Computed values

Within DFT-r2SCAN, ordered Sn$_{0.5}$Ge$_{0.5}$O$_{2}$ (Cmmm, no. 65) is found to have an E$_{form}$ of -1.79 eV/atom.
The (10-10) surface plane of SrAs$_{2}$O$_{6}$ (P6$_{3}$/mcm, no. 193) (terminated by 2 O, with As beneath, from the bulk band edges) was studied in DFT-HSE06, where its surface ionization potential equals 9.96 eV.
Within r2SCAN+D3(BJ)-ATM, Ag substituting for Mg in Mg4P6N12S (I-43m) (12.5% Ag) is found to have a total spin moment per cell of 1 μ_B and a maximum atom-resolved spin moment of 0.287 μ_B.
Zr$_{2}$Ti$_{2}$Mn$_{3}$Rh (P4/mmm, no. 123) (4 + 4 superlattice) was studied in DFT (LDA), where its calculated band gap equals 0.00 eV.
R-3c LaCuO3(10-14) on Pnma CaTiO3(001) was studied in r2SCAN+rVV10, where its shortest interatomic distance across the interface equals 1.95 Å and its interfacial dipole energy equals 0.454 eV.
Within DFT-r2SCAN, Ti$_{3}$Mn$_{3}$Ge$_{2}$Si (P-62m, no. 189) is found to have a volume dependence of the magnetic moment, ∂ln m/∂ln V of 1.32 and a modulus of hydrostatic compression of 119 GPa.
Within DFT-r2SCAN, YGe$_{3}$N$_{3}$ (C2, no. 5) is found to have a volume per atom of 15.7 A^3/atom.
CsBaGaCl$_{6}$ (P312, no. 149) was studied in MACE-MPA-0+D3(BJ) (machine-learned potential), where its minimum optical phonon frequency ω$_{min}$ at the Γ point (imaginary modes negative) equals -27.04 1/cm.
Within r2SCAN+rVV10, P63/mmc Ta2GaC(0001) on P4/nmm PrOBr(001) (remark: this method failed a lab check: work of separation) is found to have a work of interfacial separation of 0.59 J m-2.
Within DFT-PBEsol, Nb2PtNiCu2Al2 (P-4m2) is found to have a C$_{33}$ of 217.7 GPa, a C$_{44}$ of 75.18 GPa, a Poisson's ratio (Hill) of 0.392, a longitudinal wave velocity of the polycrystalline aggregate of 5.209 km/s, a S-wave velocity of the polycrystalline material of 2.200 km/s and a θ$_{D}$ from elastic constants of 306.6 K.
YRhPt$_{2}$ (P4/mmm, no. 123) was studied in DFT-r2SCAN, where its real part of the dielectric function at 633 nm equals -3.5 and its dielectric loss factor ε″ at 633 nm wavelength equals 15.
Within DFT-r2SCAN, Zr$_{2}$Nb$_{3}$Ga$_{4}$ (P2$_{1}$/c, no. 14) is found to have a Zr-4d N(E$_{F}$) per eV per Zr atom of 0.77, a Nb-4d N(E$_{F}$) per eV per Nb atom of 0.87, a Ga-4s N(E$_{F}$) per eV per Ga atom of 0.010 and a Ga-4p N(E$_{F}$) per eV per Ga atom of 0.13.